DFT results

Crystal, Space group, Method, Total spin moment per formula unit [μB]
In2TeSe, Cm, r²SCAN+rVV10, 0.00
NaPaXe2Br6, Fm-3m, r²SCAN+rVV10, 0.00